{"formula": "TiV2Ru(110) surface", "sg": "F-43m, no. 216", "case": "4.2 Å slab", "xc": "r2SCAN+SOC", "density of states within about 0.2 eV of the Fermi level [states/eV per atom]": 1.226}
{"formula": "LaRhSi3", "sg": "I4mm, no. 107", "xc": "DFT (LDA)", "density of states within about 0.2 eV of the Fermi level [states/eV per atom]": 0.358}
{"formula": "PdPt3Zn4", "sg": "P4/mmm, no. 123", "case": "lattice fixed to that of PdAu3Zn4", "xc": "DFT-HSE06", "density of states within about 0.2 eV of the Fermi level [states/eV per atom]": 0.395}
{"formula": "WCr4", "sg": "I4/m", "case": "(110) surface, 4.6 Å film", "xc": "DFT-HSE06", "density of states within about 0.2 eV of the Fermi level [states/eV per atom]": 0.744}
{"formula": "SrPdGa3", "sg": "I4mm, no. 107", "xc": "r2SCAN+rVV10", "density of states within about 0.2 eV of the Fermi level [states/eV per atom]": 0.380}
{"formula": "Cu3Ni", "sg": "I4/mmm, no. 139", "case": "lattice fixed to that of Cu3Al", "xc": "WC", "density of states within about 0.2 eV of the Fermi level [states/eV per atom]": 0.531, "mean Fermi velocity [10⁵ m/s]": 4.857, "largest spin moment on one atom [μB]": 0.000}
{"formula": "PdZnIn4", "sg": "P4/mmm, no. 123", "xc": "N12", "density of states within about 0.2 eV of the Fermi level [states/eV per atom]": 0.377}
{"formula": "Y2Au2Zn", "sg": "Cmmm", "xc": "DFT-r2SCAN", "density of states within about 0.2 eV of the Fermi level [states/eV per atom]": 0.708}
{"formula": "Pt2Ni3", "sg": "R-3m, no. 166", "xc": "DFT-PBEsol", "density of states within about 0.2 eV of the Fermi level [states/eV per atom]": 1.524, "spin polarisation near the Fermi level [%]": -70.96, "largest spin moment on one atom [μB]": 0.764}
{"formula": "YScMn2CSi2", "sg": "Cm, no. 8", "xc": "optB88-vdW", "density of states within about 0.2 eV of the Fermi level [states/eV per atom]": 0.627, "spin polarisation near the Fermi level [%]": 22.64, "largest spin moment on one atom [μB]": 0.990}
{"formula": "RhSn2", "sg": "I4/mcm", "case": "+2% biaxial strain in the (110) plane", "xc": "DFT-PBEsol", "density of states within about 0.2 eV of the Fermi level [states/eV per atom]": 0.415, "energy relative to the unstrained cell [meV/atom]": 9.746, "mean in-plane stress, positive in tension [GPa]": 4.152}
{"formula": "MgLuScIn", "sg": "F-43m, no. 216", "xc": "r2SCAN+rVV10", "density of states within about 0.2 eV of the Fermi level [states/eV per atom]": 0.681, "mean Fermi velocity [10⁵ m/s]": 3.485}
{"formula": "Al5N4As", "sg": "R-3m, no. 166", "xc": "DFT-PBEsol", "density of states within about 0.2 eV of the Fermi level [states/eV per atom]": 0.103}
{"formula": "VPdGe", "sg": "P-62m, no. 189", "xc": "DFT-HSE06", "remark": "not the ground state", "density of states within about 0.2 eV of the Fermi level [states/eV per atom]": 0.457, "spin polarisation near the Fermi level [%]": 35.66, "largest spin moment on one atom [μB]": 2.289}
{"formula": "Ag2AuSn", "sg": "P3m1, no. 156", "case": "lattice fixed to that of Ag2CuSn", "xc": "DFT-r2SCAN", "density of states within about 0.2 eV of the Fermi level [states/eV per atom]": 0.325}
{"formula": "ordered Si0.5Sn0.5", "sg": "P3m1, no. 156", "case": "(10-10) plane strained biaxially by +2.4%", "xc": "vdW-DF-cx", "density of states within about 0.2 eV of the Fermi level [states/eV per atom]": 0.189}